HSE06 run on orthorhombic AgB3O5 [P2_12_12_1] finished: volume of the unit cell (Z = 4) = 426.6 Å³, volume per atom = 11.85 Å³
r2SCAN+rVV10 run on orthorhombic Rb2AgMnS4 [Fddd] finished: volume of the unit cell (Z = 8) = 1718 Å³
PET-OMAD-S+D3(BJ) (machine-learned potential) run on trigonal HfZr3Se8 [P-3m1] finished: volume of the unit cell = 270.7 Å³, number of formula units Z = 1
r2SCAN+rVV10 run on orthorhombic CsHg2AlSe4 [I222] finished: volume of the unit cell (Z = 2) = 501.6 Å³
revPBE+D3 run on Be2Zn3SeTe4 [Imm2] finished: volume of the unit cell (Z = 2) = 490.1 Å³, volume per atom = 24.51 Å³
r²SCAN run on tetragonal copper iron tin sulfide [I-42m] finished: volume of the unit cell = 316.1 Å³, number of atoms in the cell = 16
r2SCAN+rVV10 run on hexagonal Co4Zn3Ga7 [P6_3/mmc] finished: volume of the unit cell (Z = 2) = 374.6 Å³
MACE-MPA-0 (machine-learned potential) run on α-PbO2-type germanium oxide finished: volume of the unit cell = 114.7 Å³, number of atoms in the cell = 12
r²SCAN run on tetragonal CaLaSc3RuSn2 [P4/mmm] finished: volume of the unit cell = 415.7 Å³, number of formula units Z = 2
r²SCAN run on orthorhombic Pb2Ge2SeTe3 [Pmmm] finished: volume of the unit cell = 238.6 Å³, number of atoms in the cell = 8
PBE run on monoclinic Al2GaSb3 [Cc] finished: volume of the unit cell = 723.6 Å³, number of formula units Z = 4
LDA run on hexagonal Sc3CoAl3Ge2 [P-62m] finished: volume of the unit cell = 142.9 Å³, number of atoms in the cell = 9, volume per atom = 15.88 Å³